Calculations on Li2SOH2 [Pmn2_1, no. 31] with r2SCAN yield a lowest Γ-point phonon frequency excluding acoustic modes (imaginary reported as negative) of 112.5 cm-1.
With r2SCAN, we obtain for SnAlS2 [R-3m, no. 166] a resistivity × MFP, worst axis of 53.2 ×10⁻¹⁶ Ω m².
Calculations on BiCa4AsN [I4mm, no. 107] with r2SCAN+rVV10 yield an unscreened free-electron (Drude) plasma energy of 2.47 eV, a smallest eigenvalue of the unscreened plasma frequency tensor of 2.02 eV, an energy of the lowest plasmon mode of 1.59 eV, an energy width of the transparent range above the plasmon of 1.11 eV, a solar-weighted absorptance of an optically thick sample of 68 % and a VLT (10 nm film) of 92 %.
With r2SCAN, we obtain for MgCaSrBa [Pm, no. 6] ((2+2) SL) a DOS within ~0.4 eV of E_F of 1.105 states/eV per atom, a G_Hill of 7.50 GPa, a Hill Young's modulus E_H of 19.25 GPa, a polycrystalline Poisson's ratio ν (Hill average) of 0.283, an isotropic aggregate V_P of 3.071 km/s and a transverse elastic wave velocity in the polycrystal of 1.690 km/s.